Crystal & Symmetry & Method & Result \\
\hline
VMn$_2$Co$_3$ & Cmmm, No. 65 & r²SCAN with spin–orbit coupling & m$_L$(V) with spins along the a direction -0.015 μB; V orbital moment for magnetization along the b axis -0.017 μB \\
FeAuO$_4$ & I4$_1$md, No. 109 & r²SCAN with spin–orbit coupling & orbital contribution to the Au magnetic moment with spins oriented along the c axis 0.020 μB; μ$_{orb}$ of Au (spins ∥ [1 $\bar{1}$ 0]) 0.014 μB \\
L10 FeNi & P4/mmm & r²SCAN with spin–orbit coupling & orbital contribution to the Ni magnetic moment with spins oriented along the c axis 0.039 μB; μ$_{orb}$ of Ni (spins ∥ [110]) 0.040 μB \\
CrFeIr & P$\bar{6}$m2, No. 187 & r²SCAN with spin–orbit coupling & orbital contribution to the Cr magnetic moment with spins oriented along the c axis 0.055 μB; m$_L$(Fe) with spins along the a direction 0.072 μB \\